Simulation summary

Ba2Br2CNP (space group Cm) by r²SCAN → strong-absorption edge at α = 10 × 10⁴ cm⁻¹ 3.229 eV, reflectance R at λ = 589 nm 13.21 %, n at 589 nm 2.142, absorption index k at 589 nm 0.000, n at 193 nm 1.890, absorption index k at 193 nm 0.885
BiS4Ta (space group Pnna) by HSEsol → strong-absorption edge at α = 10 × 10⁴ cm⁻¹ 1.390 eV, reflectance R at λ = 589 nm 51.09 %, n at 589 nm 4.702, absorption index k at 589 nm 2.438, n at 193 nm 1.636, absorption index k at 193 nm 1.773